- RuRhGa2 in P4/mmm: HSE06 hybrid DFT volume of the unit cell (Z = 1) 53.52 Å³
- RuScSbO6 in P42nm: r2SCAN meta-GGA volume of the unit cell (18 atoms) 206.1 Å³
- CoNi3Pd4 in R3m: EAM (force field) volume of the unit cell (hexagonal axes) 316.4 Å³, number of formula units Z 3, volume per atom 13.18 Å³
- AlPNCl5 in P-1: r²SCAN+rVV10 volume of the unit cell (16 atoms) 413.4 Å³, volume per atom 25.84 Å³